Ca3Ag7Ga2 (R-3m) | DFT-r2SCAN | shear modulus: 15.9 GPa | Young's modulus: 44.1 GPa | negative ratio of transverse to axial strain: 0.39 | theoretical density: 6.73 g/cc | bulk modulus under hydrostatic loading: 67.1 GPa | AU: 2.2
TiTaCrRh (P4mm) | DFT-r2SCAN | shear modulus: 71.0 GPa | Young's modulus: 192 GPa | negative ratio of transverse to axial strain: 0.35 | theoretical density: 10.9 g/cc | bulk modulus under hydrostatic loading: 218 GPa | AU: 0.79
ScMgAgAu (F-43m) | DFT-r2SCAN | shear modulus: 36.6 GPa | Young's modulus: 97.2 GPa | negative ratio of transverse to axial strain: 0.33 | theoretical density: 8.38 g/cc | bulk modulus under hydrostatic loading: 94.3 GPa | AU: 1.1
La1 P3 Sr3 (R3c) | r2SCAN+rVV10 | shear modulus: 30 GPa | Young's modulus: 75 GPa
Au1 Pd1 Sc2 (P4/mmm) | DFT-r2SCAN | shear modulus: 37.8 GPa | Young's modulus: 103 GPa | negative ratio of transverse to axial strain: 0.36 | theoretical density: 8.76 g/cc | bulk modulus under hydrostatic loading: 119 GPa | AU: 0.19
O4 Sr1 W1 (P4/nbm) | DFT-r2SCAN | shear modulus: 36.5 GPa | Young's modulus: 93.6 GPa | negative ratio of transverse to axial strain: 0.28 | theoretical density: 6.38 g/cc | bulk modulus under hydrostatic loading: 68.6 GPa | AU: 0.86; vs measured: O4 Sr1 W1 (I41/a): bulk modulus 64 GPa; O4 Sr1 W1 (scheelite, I41/a): density 6.35 g/cm³ (calculated from X-ray cell)
PdNb2O6 (C2/c) | DFT-r2SCAN | shear modulus: 42.9 GPa | Young's modulus: 116 GPa | negative ratio of transverse to axial strain: 0.35 | theoretical density: 5.48 g/cc | bulk modulus under hydrostatic loading: 120 GPa | AU: 2.8
Li2ZrN2 (P-3m1) | DFT-r2SCAN | shear modulus: 122 GPa | Young's modulus: 285 GPa | negative ratio of transverse to axial strain: 0.17 | theoretical density: 4.37 g/cc | bulk modulus under hydrostatic loading: 138 GPa | AU: 0.40
ZnCoO2 (P3m1) | r2SCAN+U | shear modulus: 38 GPa | Young's modulus: 105 GPa
Pt3 Zn1 (I4/mmm) | DFT-r2SCAN | shear modulus: 71.5 GPa | Young's modulus: 195 GPa | negative ratio of transverse to axial strain: 0.36 | theoretical density: 18.3 g/cc | bulk modulus under hydrostatic loading: 235 GPa | AU: 0.47
C14H32Gd2O28 (P-1) | r2SCAN+rVV10 | shear modulus: 17.7 GPa | Young's modulus: 45.3 GPa | negative ratio of transverse to axial strain: 0.28 | theoretical density: 2.46 g/cc | bulk modulus under hydrostatic loading: 32.7 GPa | AU: 0.66
Al7 La2 Zn1 (P4mm) | DFT-r2SCAN | shear modulus: 38.5 GPa | Young's modulus: 98.4 GPa | negative ratio of transverse to axial strain: 0.28 | theoretical density: 4.25 g/cc | bulk modulus under hydrostatic loading: 74.1 GPa | AU: 0.44